Simulation summary

Task: estimate the r²SCAN result for Ta2MnIn (P4/mmm).
Answer: N(E) within ~0.2 eV of EF 0.576 states/eV per atom, elastic tensor component C11 365.3 GPa, elastic tensor component C12 88.38 GPa, elastic tensor component C13 94.35 GPa, elastic tensor component C33 259.2 GPa and νH 0.305

Q: What does r²SCAN give for the (110) surface of Pb3O4 (P42/mbc) (ending in Pb over O, from the bulk band edges)?
A: The surface IP is 5.01 eV.

Task: estimate the r²SCAN result for LiYbPd2Sn4 (Amm2).
Answer: 450 nm reflectance 51 %, 550 nm reflectance 55 %, 633 nm reflectance 53 % and 650 nm reflectance 53 %

Task: estimate the r²SCAN result for YZn2MoO6 (Pca21).
Answer: calculated density 5.55 g/cc, energy above the lowest-energy combination of other phases 67 meV per atom and E_coh per atom 5.33 eV per atom

Task: estimate the r²SCAN+rVV10 result for MgIBr (C2/m).
Answer: elastic constant C44 17.0 GPa, elastic constant C55 9.4 GPa, elastic constant C66 9.7 GPa, elastic constant C15 1.0 GPa, elastic constant C25 -3.9 GPa and elastic constant C35 -12.7 GPa

Q: What does HSE give for TaWMo2P4 (Fmm2)?
A: The computed Eg is 0.00 eV.

Q: What does r²SCAN shifted to the HSE06 gap give for In2GeS4 (C2/m)?
A: The 589 nm refractive index for polarization 14° off the c-axis is 3.33, the index of refraction for b-polarized light (589 nm) is 3.59 and the real part of the refractive index at 589 nm with the electric field 39° off the a axis is 4.06.

Q: What does r²SCAN give for the (100) surface of Y2RhB10 (Pbam) (ending in B over B and Y)?
A: The work function Φ is 4.16 eV.

Task: estimate the HSE result for Cu2CdGeSe4 (Pc).
Answer: computed minimum vertical gap between the valence and conduction bands 0.91 eV, computed electronic band gap Eg with SOC included 0.84 eV and computed direct band gap with SOC 0.84 eV
As measured, Cu2CdGeSe4 (α, stannite type, I-42m) has a band gap of 1.2 eV.

Q: What does r²SCAN+rVV10 give for Y2SbS (R-3m)?
A: The yttrium 4d density of states at the Fermi energy per eV per yttrium atom is 0.61, the antimony 5s density of states at the Fermi energy per eV per antimony atom is 0.005, the antimony 5p density of states at the Fermi energy per eV per antimony atom is 0.14 and the sulfur 3p density of states at the Fermi energy per eV per sulfur atom is 0.060.

Task: estimate the r²SCAN+rVV10 result for high-pressure monoclinic niobium trisulfide (at 300 kelvin).
Answer: cubic force at classical thermal amplitudes (% of harmonic) 14, percent of heat-carrying phonon scattering due to four-phonon processes 4 and off-diagonal contribution to lattice thermal conductivity in percent 3

Q: What does r²SCAN give for Mg2In6Bi (C2/m)?
A: The real dielectric function ε1(633 nm) is -38 and the ε″(633 nm) is 21.